| crystal | symmetry | system | method | remark | ΔH_f [eV per atom] | experiment |
|---|---|---|---|---|---|---|
| YIrI | C2/m, no. 12 | - | r2SCAN+rVV10 | - | -0.7 | - |
| cobaltous chromate | I-4, no. 82 | - | DFT-PBE | - | -1.5 | - |
| CuTiS2 | R3m | - | DFT-r2SCAN | - | -1.1 | - |
| GaGeTe | R-3m | - | r2SCAN+rVV10 | - | -0.3 | - |
| TbZnAsO | P4/nmm, no. 129 | - | DFT-r2SCAN | - | -2.1 | - |
| Si3BrCl6 | R-3 | - | r2SCAN+D4 | - | -1.0 | - |
| Ti2MnFeCo4 | P4/mmm, no. 123 | spin polarization neglected | DFT-r2SCAN | - | 0.1 | - |
| CaCo | P63/mmc, no. 194 | - | DFT-r2SCAN | - | 0.3 | - |
| TiRuRhAl | P4mm, no. 99 | - | PET-OMat-S (machine-learned potential) | - | -0.9 | - |
| TlLuZrS6 | Pmmm, no. 47 | - | r2SCAN+rVV10 | - | -1.3 | - |
| NdB2N2Br3 | Pma2, no. 28 | - | r2SCAN+rVV10 | - | -1.8 | - |
| LuAgOSe | P4bm, no. 100 | - | r2SCAN+D4 | - | -2.1 | - |
| Hf5Ge3C | P63/mcm, no. 193 | - | DFT-r2SCAN | - | -0.9 | - |
| Rb2CaSnPo4 | Cmc21, no. 36 | - | r2SCAN+rVV10 | - | -0.9 | - |
| Zr4CdSi2 | Cmmm, no. 65 | - | DFT-r2SCAN | - | -0.4 | - |
| RbFeBrCl2 | Ibam, no. 72 | - | DFT-r2SCAN | - | -1.5 | - |
| 8H-carborundum | P63mc, no. 186 | starting from P63mc structure 1 | DFT-PBEsol | - | -0.3 | SiC (β, cubic, F-43m): formation enthalpy -65.3 kJ/mol (298 K) |
| ScAlN2 | P4/nmm | - | vdW-DF | doubtful: it includes the strain energy of another functional's geometry | -1.7 | - |
| TbNi12B6 | R-3m | - | DFT-r2SCAN | - | -0.4 | - |
| ZrTi(CN2)N2 | P3m1, no. 156 | - | r2SCAN+rVV10 | - | -1.2 | - |
| copper monochloride | I4/m, no. 87 | - | DFT-r2SCAN | - | -0.5 | CuCl (F-43m): formation enthalpy -135 kJ/mol (298 K) |
| Mg3PtSiS7 | P63, no. 173 | - | r2SCANh | - | -1.1 | - |
| NbVIr6 | Fm-3m, no. 225 | - | DFT-PBEsol | - | -0.5 | - |
| Cs4OCl2 | I4/mmm, no. 139 | - | r2SCAN+rVV10 | - | -1.8 | - |
| Sr2LuTaO6 | P21/c, no. 14 | - | DFT-r2SCAN | - | -3.5 | - |
| Ba3Ir4Cd4 | I-43m, no. 217 | - | DFT-r2SCAN | - | -0.2 | - |
| Cd3ZnS2Se2 | Cmm2, no. 35 | - | DFT-PBEsol | - | -0.6 | - |
| CsLiCl2 | C2/c, no. 15 | - | DFT-PBE | - | -1.9 | - |
| lithium hexafluorogermanate | P-31m, no. 162 | - | r2SCAN+rVV10 | - | -3.0 | - |
| Y2SiO4(CO3) | P-1, no. 2 | - | DFT-r2SCAN | - | -3.1 | - |
| LaCu3Mn4O11 | Cm, no. 8 | - | DFT-r2SCAN | - | -1.8 | - |
| Li2IrTlH6 | P-31m | - | r2SCAN+rVV10 | - | -0.3 | - |